Simulation summary

Na3Mn2Cl8 (space group C2/m) by r2SCAN+U+rVV10 => magnetic moment per atom 0.69 μ_B/atom